First-principles data

| formula | space group | system | method | result | expt. |
|---|---|---|---|---|---|
| Co1 Ga1 Os1 Ti1 | F$\bar{4}$3m | - | SevenNet-0 (machine-learned potential) | lowest optical phonon frequency at Γ (imaginary shown as negative) 85.46 cm⁻¹ | - |
| H1 I1 O1 Sr1 | P6$_3$mc | - | r2SCAN meta-GGA | lowest optical phonon frequency at Γ (imaginary shown as negative) 29.60 cm⁻¹; ε$_∞$ (isotropic average) 3.254; polarization-averaged long-wavelength refractive index 1.804; optical birefringence (extraordinary minus ordinary) -0.005 | - |
| Al1 F1 Hg1 S1 | P3m1 | - | r2SCAN+D3(BJ) | lowest optical phonon frequency at Γ (imaginary shown as negative) 25.57 cm⁻¹ | - |
| Cu1 Hf1 Ni4 | F$\bar{4}$3m | - | DFT (PBEsol) | lowest optical phonon frequency at Γ (imaginary shown as negative) 115.1 cm⁻¹; EPC constant λ 0.170; electronic mean free path at T = 300 K 8.430 nm | - |
| stannite-type CuMn$_2$InSe$_4$ | - | -1.5% (001) biaxial strain | r2SCAN meta-GGA | lowest optical phonon frequency at Γ (imaginary shown as negative) 58.01 cm⁻¹ | - |
| In1 Pd4 Sn1 Zn2 | P4/mmm | - | DFT (PBEsol) | lowest optical phonon frequency at Γ (imaginary shown as negative) 43.92 cm⁻¹ | - |
| AgInGe2O6 | R3 | - | DFT (PBEsol) | lowest optical phonon frequency at Γ (imaginary shown as negative) 100.0 cm⁻¹ | - |
| cubic BAs | F-43m | -1% biaxial strain in the (110) plane | r2SCAN meta-GGA | lowest optical phonon frequency at Γ (imaginary shown as negative) 704.7 cm⁻¹; lattice thermal conductivity at 300 K, averaged over x, y and z 1456 W/mK; average κ$_L$ at 300 K (isotopically pure) 1716 W/mK | unstrained BAs (zincblende, F-43m): thermal conductivity = 1300 W/(m K) (single crystal, 298 K, nearly defect-free) |
| Mg2ZrPbO6 | R3 | - | DFT (PBEsol) | lowest optical phonon frequency at Γ (imaginary shown as negative) 157.3 cm⁻¹; ε$_∞$ (isotropic average) 4.972; polarization-averaged long-wavelength refractive index 2.230; optical birefringence (extraordinary minus ordinary) -0.049 | - |
| BiSbSeTe2 | P2/m | -0.75% uniaxial strain along [010] | PET-OMAD-S+D3(BJ) (machine-learned potential) | lowest optical phonon frequency at Γ (imaginary shown as negative) 47.76 cm⁻¹ | - |
| Cu2 Se2 Si1 Sr1 Te2 | C2 | - | PET-MAD-S 1.6 (machine-learned potential) | lowest optical phonon frequency at Γ (imaginary shown as negative) 43.31 cm⁻¹ | - |
| kotulskite (PdTe) | P6$_3$/mmc | -0.5% (0001) biaxial strain | r2SCAN meta-GGA | lowest optical phonon frequency at Γ (imaginary shown as negative) 76.69 cm⁻¹ | - |
| Ba1 Br1 Pb1 | R$\bar{3}$m | - | SevenNet-0+D3(BJ) (machine-learned potential) | lowest optical phonon frequency at Γ (imaginary shown as negative) 44.65 cm⁻¹ | - |
| PtCu3 | Pm-3m | +1% uniaxial strain along [110] | PET-OMAD-S (machine-learned potential) | lowest optical phonon frequency at Γ (imaginary shown as negative) 130.9 cm⁻¹ | - |
| Li2 S1 Te3 Tl2 | C2 | -1% (001) biaxial strain | HSE06 hybrid DFT | lowest optical phonon frequency at Γ (imaginary shown as negative) 41.78 cm⁻¹ | - |
| As1 Ga2 In1 P2 | I$\bar{4}$m2 | - | DFT (PBEsol) | lowest optical phonon frequency at Γ (imaginary shown as negative) 69.79 cm⁻¹ | - |
| Rh1 Ru1 Sc1 Zr1 | P4mm | - | DFT (PBEsol) | lowest optical phonon frequency at Γ (imaginary shown as negative) 123.6 cm⁻¹; ab-plane electron-phonon resistivity at 300 K 10.37 μΩ cm; c-axis resistivity due to electron-phonon scattering at 300 K 15.70 μΩ cm; EPC constant λ 0.145; electronic mean free path at T = 300 K 24.21 nm | - |
| Ba1 Cu1 Sn1 | P6$_3$/mmc | - | r2SCAN meta-GGA | lowest optical phonon frequency at Γ (imaginary shown as negative) 52.93 cm⁻¹ | - |
| Rb2HfCl2I4 | C2/m | - | r2SCAN meta-GGA | lowest optical phonon frequency at Γ (imaginary shown as negative) 11.10 cm⁻¹ | - |
| Cd1 Ga1 In1 Se2 Te2 | C2 | uniaxially strained by +2.4% along [001] | r2SCAN meta-GGA | lowest optical phonon frequency at Γ (imaginary shown as negative) 49.36 cm⁻¹; ε$_∞$ (isotropic average) 7.332; polarization-averaged long-wavelength refractive index 2.708 | - |
| Ca1 Ga2 Mg2 N4 | Cm | - | r2SCAN meta-GGA | lowest optical phonon frequency at Γ (imaginary shown as negative) 111.3 cm⁻¹; ε$_∞$ (isotropic average) 5.433; polarization-averaged long-wavelength refractive index 2.331 | - |
| BaCd5 | P6/mmm | - | DFT (PBEsol) | lowest optical phonon frequency at Γ (imaginary shown as negative) 43.94 cm⁻¹; ab-plane electron-phonon resistivity at 300 K 27.46 μΩ cm; c-axis resistivity due to electron-phonon scattering at 300 K 17.13 μΩ cm; EPC constant λ 0.517; electronic mean free path at T = 300 K 7.372 nm | - |
| Pb2 S1 Se2 Sn1 | P$\bar{3}$m1 | -1% (10$\bar{1}$0) biaxial strain | DFT (PBEsol) | lowest optical phonon frequency at Γ (imaginary shown as negative) 48.09 cm⁻¹ | - |
| Ag1 Ga1 Mn2 Te4 | I$\bar{4}$2m | - | r2SCAN meta-GGA | lowest optical phonon frequency at Γ (imaginary shown as negative) 37.68 cm⁻¹ | - |